DFT results

formula  space group  case  method  result
CaNiZn2  Cmcm, #63  -  r²SCAN  enthalpy of formation -0.3 eV atom⁻¹
BeCl4Mg  Cmcm, #63  -  DFT-LDA  58.4 nm reflectivity calculated with time-dependent DFT 8.5 %; 30.4 nm reflectivity calculated with time-dependent DFT 0.31 %; inverse absorption coefficient α⁻¹ at 58.4 nm from time-dependent density functional theory 12.4 nm; inverse absorption coefficient α⁻¹ at 30.4 nm from time-dependent density functional theory 331.2 nm; optical penetration depth at 30.4 nm divided by that at 58.4 nm 26.8
ZrI2Br  Amm2  -  HSE  computed minimum direct band gap 1.14 eV; density ρ 3.94 g/cc; decomposition energy ΔE_d (compound minus competing phases) 7 meV per atom
Ge2SeTe  R3m, #160  temperature: 600, bands: hse06, carriers: holes, doping: 19  phonons at Γ and the response to a field (r2SCAN+rVV10)  total (electronic + ionic) dielectric constant passed to AMSET 28.2; effective energy of the polar optical phonons 22 meV
FO3TaZn  Amm2, #38  -  r²SCAN  mean atomic volume 12 Å³ per atom
AgAuBr4  P21/c  -  HSE  computed minimum direct band gap 1.46 eV
LiNiVO4 (lithium nickel vanadate)  Imma, #74  -  r2SCAN+U  enthalpy of formation -2.1 eV atom⁻¹
CrCuF6Rb  C2, #5  -  r2SCAN+rVV10  maximum atomic magnetic moment μ_max 2.34 Bohr magnetons; volume magnetization μ_0M 0.00 T; min(E_non-FM) − E_FM -14 meV per magnetic atom